{"compound": "Mo3Co2NiSi3", "space_group": "P3m1", "method": "PBEsol", "unit cell volume [Å³]": 125.8, "number of atoms in the cell": 9}
{"compound": "monoclinic FeLi2O3", "space_group": "C2/m, No. 12", "method": "r²SCAN+U", "conventional cell volume [Å³]": 205.9, "number of formula units Z": 4}
{"compound": "orthorhombic Nb3TiC4", "space_group": "Pmm2, No. 25", "method": "PBEsol", "volume of the unit cell [Å³]": 93.00, "number of atoms in the cell": 8}
{"compound": "MnAlSi", "space_group": "P4/nmm", "method": "r2SCAN", "unit cell volume [Å³]": 83.58, "number of atoms in the cell": 6, "volume per atom [Å³]": 13.93}